{"compound": "cubic cesium hafnium bromide", "method": "PBEsol", "wavenumber of the lowest-lying optical phonon at the Brillouin zone centre (negative if imaginary) [cm^-1]": 30.07, "mean electronic dielectric constant ε_∞": 3.523, "polarization-averaged long-wavelength refractive index": 1.877, "birefringence Δn (n_e − n_o)": 0.000}
{"compound": "IrPt11Ag4 intermetallic", "space_group": "Amm2, orthorhombic", "system": "close pair", "method": "PBEsol", "density of states within about 0.4 eV of the Fermi energy [states/eV per atom]": 0.887, "defect–defect interaction energy (negative if attractive) [eV]": -0.083}
{"compound": "CsEuSiS4", "space_group": "P212121, orthorhombic", "method": "r²SCAN+rVV10", "valence band edge splitting ΔE_v between spin channels [eV]": 0.20, "opposite-spin conduction band edge above the CBM [eV]": 3.66}
{"compound": "barium lanthanum copper telluride (BaLaCuTe3)", "space_group": "Pnma, orthorhombic", "method": "HSE06", "calculated band gap E_g [eV]": 1.42}